Compound	Space group	Functional	Total magnetic moment [μB per formula unit]
haradaite (SrVSi$_2$O$_7$)	-	r2SCAN+U	0.00
Cs$_3$CoF$_6$	Fm$\bar{3}$m	r2SCAN+U	0.00